First-principles data

V2S3Te (P3m1) by PBE+D3(BJ) => conventional cell volume 108.7 Å³, number of formula units Z 1, volume per atom 18.12 Å³
Li2CuPS4 (I-4) by PET-OMAD-S+D3(BJ) (machine-learned potential) => conventional cell volume (16 atoms) 278.6 Å³